Crystal & Symmetry & Theory & Remark & Result \\
\hline
amorphous Si55B29H11C5 at 2.268 g/cm³ & - & r²SCAN+rVV10 & a learned potential made the glass & E-modulus 130.379 GPa; mean coordination number (MCN) 4.412; average bond length 2.102 angstrom; energy of formation 0.265 eV/atom; hydrostatic stress (compression positive) -0.500 GPa \\
amorphous Si64B36 at 2.283 g/cm³ & - & r²SCAN+rVV10 & a learned potential made the glass & E-modulus 138 GPa; mean coordination number (MCN) 4.54; average bond length 2.131 angstrom; energy of formation 0.305 eV/atom; hydrostatic stress (compression positive) -3.1 GPa \\
amorphous B$_{0.39}$H$_{0.37}$N$_{0.24}$ (2.572 g/cc) & - & r²SCAN+rVV10 & a learned potential made the glass & E-modulus 398.674 GPa; mean coordination number (MCN) 4.340; average bond length 1.595 angstrom; energy of formation -0.280 eV/atom; hydrostatic stress (compression positive) 30.612 GPa \\
amorphous Si64C17N11O8 at 2.235 g/cm³ & - & r²SCAN+rVV10 & a learned potential made the glass & E-modulus 123.149 GPa; average bond length 2.046 angstrom; energy of formation -0.266 eV/atom; hydrostatic stress (compression positive) -5.804 GPa \\
Ca$_2$CuZn$_4$Si$_3$ (calcium copper zinc silicide) & P$\bar{4}$m2 & DFT-r2SCAN & - & E-modulus 101 GPa; Poisson's ratio 0.29; theoretical density 4.67 g/cm^3; bulk modulus (K) 79.3 GPa \\
CrCoP (chromium cobalt phosphide) & Pnma & DFT-r2SCAN & - & E-modulus 280 GPa \\
amorphous C$_{0.55}$H$_{0.33}$Si$_{0.12}$ (2.372 g/cc) & - & r²SCAN+rVV10 & a learned potential made the glass & E-modulus 204.503 GPa; mean coordination number (MCN) 3.653; average bond length 1.672 angstrom; energy of formation 0.274 eV/atom; hydrostatic stress (compression positive) 12.502 GPa \\
amorphous Si$_{0.55}$C$_{0.24}$H$_{0.21}$ (2.424 g/cc) & - & r²SCAN+rVV10 & a learned potential made the glass & E-modulus 139 GPa; average bond length 2.093 angstrom; energy of formation 0.163 eV/atom; hydrostatic stress (compression positive) 1.4 GPa \\